Simulation summary

Compound, Symmetry, Method, Neel temperature [K], Mean field temperature [K], Curie Weiss temperature [K], Magnon bandwidth [meV], Fastest magnon speed [km/s], Slowest magnon speed [km/s]
Li3Ni2CoO6, C2/m, r2SCAN+U, 44, 57, 24, 48, 7.1, 4.5